Simulation summary

When Ca2F2Te (P-3m1, no. 164) is calculated with MACE-MPA-0 (machine-learned potential), the cell volume V (5 atoms) is 106.3 Å³.